According to LDA, NiGe (P63/mmc) has a unit cell volume of 52.72 Å³ and a number of atoms in the cell of 4.
According to SevenNet-l3i5 (machine-learned potential), GeSiO4 (F-43m, No. 216) has a unit cell volume (24 atoms) of 459.5 Å³.
According to PET-OMat-S (machine-learned potential), SmCoGa (P4/nmm, No. 129) has a unit cell volume (6 atoms) of 118.9 Å³ and a volume per atom of 19.82 Å³.
According to PBE, NaTl (Fd-3m) has a unit cell volume of 452.8 Å³ and a number of formula units Z of 8.
At the r2SCAN level, CaCdPb (P-62m, No. 189) shows a unit cell volume of 250.2 Å³ and a number of atoms in the cell of 9.
According to LDA, LiPbI3 (Pm-3m, No. 221) has a unit cell volume of 234.7 Å³ and a number of atoms in the cell of 5.
At the r2SCAN level, La3Cr2N6 (I4/mmm) shows a unit cell volume (Z = 2) of 296.6 Å³ and a volume per atom of 13.48 Å³.
At the PET-OMAD-S (machine-learned potential) level, CaInAs (R3m, No. 160) shows a unit cell volume (hexagonal axes) of 239.8 Å³ and a number of atoms in the cell of 9.
At the r2SCAN+rVV10 level, Ca5P3 (P63/mcm, No. 193) shows a unit cell volume (16 atoms) of 391.0 Å³.
At the revPBE+D3 level, Sc2Al (P63/mmc, No. 194) shows a unit cell volume of 120.8 Å³ and a number of atoms in the cell of 6.
According to r2SCAN+rVV10, Lu2MgRh (Fm-3m, No. 225) has a unit cell volume of 333.0 Å³, a number of formula units Z of 4 and a volume per atom of 20.81 Å³.
According to r2SCAN, Ta3PbC (Cmcm, No. 63) has a unit cell volume (20 atoms) of 340.6 Å³.